Calculated properties

orthorhombic W3Mn (Cmmm)
functional: AM05
formation energy from the elements: 0.07 eV atom⁻¹

cubic HfMnIr2 (Fm-3m)
functional: r2SCAN meta-GGA
formation energy from the elements: -0.81 eV atom⁻¹

MgZn5GeO8 (Immm)
functional: DFT-LDA
remark: doubtful: it includes the strain energy of another functional's geometry
formation energy from the elements: -1.92 eV atom⁻¹

tetragonal SrPd2GeAs (I4mm)
functional: r2SCAN meta-GGA
formation energy from the elements: -0.80 eV atom⁻¹